DFT results

| Compound | Space group | Theory | ε2^inter(0.5 eV) | ε2^inter(0.75 eV) | ε2^inter(1 eV) | ε2^inter(1.25 eV) | ε2^inter(1.5 eV) | ε2^inter(2 eV) |
|---|---|---|---|---|---|---|---|---|
| Y6ON5 | C2/m, monoclinic | r²SCAN | 1.2 | 0.35 | 0.17 | 0.10 | 0.07 | 0.04 |